Task: estimate the DFT-r2SCAN result for Ag2RuY3 (P4/mmm).
Answer: CIELAB lightness 76, colour parameter a* -4, b* 12 and colour coordinate C* (CIELAB) 12

Task: estimate the DFT-r2SCAN result for ZrNb (Pmmn).
Answer: CIELAB lightness 80, colour parameter a* 2, b* 2 and colour coordinate C* (CIELAB) 3

Q: What does DFT-r2SCAN give for In2PtLa8 (C2/m)?
A: The CIELAB lightness is 83, the colour parameter a* is 1, the b* is -1 and the colour coordinate C* (CIELAB) is 1.

Task: estimate the DFT-r2SCAN result for Sn2In3AgCa3 (P-62m).
Answer: CIELAB lightness 82, colour parameter a* 2, b* 5 and colour coordinate C* (CIELAB) 6

Task: estimate the DFT-r2SCAN result for Ti2VB6 (P6/mmm).
Answer: CIELAB lightness 80, colour parameter a* 1, b* 5 and colour coordinate C* (CIELAB) 5

Task: estimate the DFT-r2SCAN result for ZnPd2Mg (P4/mmm).
Answer: CIELAB lightness 81, colour parameter a* 2, b* 8 and colour coordinate C* (CIELAB) 9

Q: What does DFT-r2SCAN give for LaRhSi2 (Cmcm)?
A: The CIELAB lightness is 74, the colour parameter a* is -1, the b* is 4 and the colour coordinate C* (CIELAB) is 4.

Task: estimate the DFT-r2SCAN result for CuLuAs2 (P4/nmm).
Answer: CIELAB lightness 73, colour parameter a* 3, b* 9 and colour coordinate C* (CIELAB) 10

Q: What does DFT-r2SCAN give for Ca2Pt7 (R-3m)?
A: The CIELAB lightness is 83, the colour parameter a* is 0.00, the b* is 3 and the colour coordinate C* (CIELAB) is 3.

Q: What does DFT-r2SCAN give for ZnIrRuHf (F-43m)?
A: The CIELAB lightness is 76, the colour parameter a* is 2, the b* is 16 and the colour coordinate C* (CIELAB) is 16.

Q: What does r2SCAN+rVV10 give for BiLaSr (P4/nmm)?
A: The CIELAB lightness is 66, the colour parameter a* is 7, the b* is -10 and the colour coordinate C* (CIELAB) is 13.

Task: estimate the DFT-r2SCAN result for Sn2V5Ti (P-4m2).
Answer: CIELAB lightness 79, colour parameter a* -2, b* 3 and colour coordinate C* (CIELAB) 3

Q: What does DFT-r2SCAN give for Ga4Ni6Y (P-6m2)?
A: The CIELAB lightness is 79, the colour parameter a* is 1, the b* is 13 and the colour coordinate C* (CIELAB) is 13.

Task: estimate the DFT-r2SCAN result for InSc2N (P63/mmc).
Answer: CIELAB lightness 76, colour parameter a* -1, b* 8 and colour coordinate C* (CIELAB) 8

Q: What does DFT-r2SCAN give for cubic V4GaSe8?
A: The CIELAB lightness is 70, the colour parameter a* is -3, the b* is 3 and the colour coordinate C* (CIELAB) is 4.